Computed values

hybrid DFT (HSE06) gives K3MgIn3Br8 [R-3m] a computed least direct gap of 3.62 eV and a computed band gap with spin-orbit coupling of 3.58 eV.

hybrid DFT (HSE06) predicts that C10H14S2 [C2/c] has a computed least direct gap of 4.18 eV and a computed band gap with spin-orbit coupling of 4.18 eV.

hybrid DFT (HSE06) gives LaScRuO₆ [P312] a computed least direct gap of 0.87 eV.

hybrid DFT (HSE06) gives Na₂Zn₅S₆ [P-4m2] a computed least direct gap of 3.16 eV.